Simulation summary

vdW-DF3-opt2 gives HfNbNi (No. 46) (fixed TaNbNi cell) a density of states within about 0.2 eV of the Fermi level of 0.945 states/eV per atom.
r2SCAN+rVV10 predicts that Y2C electride has a nearest neighbours (Y–C) of 2.48 Å.
PBE0 gives a nearest-neighbor Ti_Ga–Si_Ga pair in beta-Ga2O3 a transition level above valence band (+2/+1) of 3.62 eV.
r²SCAN gives MgHfN2 (Pnma) (at 300 K) a median free path (heat carriers) of 190 nm, a median speed (heat carriers) of 3.2 km/s and a median lifetime (heat carriers) of 48 ps.
PBEsol on HSE06 bands+SOC predicts that GeC (No. 166) ((10-10) in-plane biaxial strain of +3%) (remark: doubtful) has a hole mobility at 300 K (mean over directions) of 733.7 cm²/(V s), a hole mobility at 300 K (in the strained plane, on average) of 310.8 cm²/(V s) and a hole mobility at 300 K (normal to the strained plane) of 1580 cm²/(V s).
r²SCAN predicts that HfNbInC (No. 164) has a computed band gap of 0.00 eV.
r²SCAN gives GaAlTeO6 (No. 102) (at 600 kelvin) a frequency below which heat is carried (50%) of 98 cm-1 and a frequency below which heat is carried (90%) of 232 cm-1.
r²SCAN gives Na8Al4Ta3NbO20 (P21/m) a volume of 12.0 Å³ per atom.
r2SCAN+SOC predicts that C18H32MnN2O8P2 (No. 2) has a spin magnetisation of 0.10 T.
r2SCAN with HSE06 band edges gives substitutional Sm on the Mg site in Mg2TiO4 (magnesium orthotitanate) (P4_122, tetragonal) (4c site (0.25, 0.25, 0.38)) (remark: further charges may be stable) an emission width at 300 K (hole capture at charge 0) of 0.67 eV.
HSE06+SOC gives Si0.09375Ge0.90625/Si0.40625Ge0.59375 on Si0.75Ge0.25(001) an electron barrier from the first layer into the second of -0.130 eV, a hole barrier from the first layer into the second of 0.330 eV, a computed first layer's gap of 0.634 eV and a computed second layer's gap of 0.834 eV.
r²SCAN predicts that Ti3MoC3 (No. 63) has a phonon-limited resistivity at 300 K along the best direction in r2SCAN of 31.23 μΩ cm.
MACE-MPA-0 (machine-learned potential) gives Ni3PtPd8Tl4 (No. 139) a transverse speed of sound in a polycrystal of 1.757 km/s and an elastic Debye temperature of 231.1 K.
r²SCAN gives Zr5Sn3Se (No. 193) a mean Bader basin volume (Zr) of 16.8 Å³, a mean Bader basin volume (Sn) of 29.7 Å³ and a mean Bader basin volume (Se) of 22.0 Å³.
r²SCAN predicts that Cs3Hg2F7 (No. 139) has a computed band gap of 1.89 eV.
r²SCAN gives Ru migration by the interstitial mechanism in ZnSe (zinc-blende, charge 0, unpaired electrons: 2) (remark: this method missed its lab check) a migration barrier (in all three dimensions) of 0.83 eV.